Simulation summary

Crystal & Space group & Functional & Result \\
\hline
BaNb2O6 & Pmma & DFT-HSE06 & HSE06 Fermi surface complexity factor for electrons 5.2; HSE06 electron effective mass along the lightest direction 0.30 mₑ; largest principal electron effective mass (HSE06) 21.26 mₑ; smallest HSE06 direct gap between the first and second conduction bands near the band edge 0.00 eV; assured HSE06 conduction-band complexity factor 5.2; assured HSE06 electron DOS effective mass 1.98 mₑ \\
Ga2SiS & I-42d & DFT-HSE06 & HSE06 Fermi surface complexity factor for electrons 3.9; HSE06 electron effective mass along the lightest direction 0.36 mₑ; largest principal electron effective mass (HSE06) 0.53 mₑ; smallest HSE06 direct gap between the first and second conduction bands near the band edge 0.00 eV; assured HSE06 conduction-band complexity factor 1.9; assured HSE06 electron DOS effective mass 0.59 mₑ \\
MgZnO2 & Pmc21 & DFT-HSE06 & HSE06 Fermi surface complexity factor for electrons 1; HSE06 electron effective mass along the lightest direction 0.31 mₑ; largest principal electron effective mass (HSE06) 0.33 mₑ; assured HSE06 conduction-band complexity factor 1; assured HSE06 electron DOS effective mass 0.32 mₑ; smallest vertical energy difference, up to 5 eV, between the electron band and the next band near the conduction band edge in HSE06 4.13 eV \\
Ag2HgGeTe3S & Cm & DFT-HSE06 & HSE06 Fermi surface complexity factor for electrons 0.9; HSE06 electron effective mass along the lightest direction 0.12 mₑ; largest principal electron effective mass (HSE06) 0.26 mₑ; smallest HSE06 direct gap between the first and second conduction bands near the band edge 1.22 eV; assured HSE06 conduction-band complexity factor 0.9; assured HSE06 electron DOS effective mass 0.15 mₑ \\
half-Heusler TiPtGe & - & DFT-HSE06 & HSE06 Fermi surface complexity factor for electrons 3; HSE06 electron effective mass along the lightest direction 1.46 mₑ; largest principal electron effective mass (HSE06) 1.46 mₑ; smallest HSE06 direct gap between the first and second conduction bands near the band edge 0.02 eV; assured HSE06 conduction-band complexity factor 3; assured HSE06 electron DOS effective mass 3.03 mₑ \\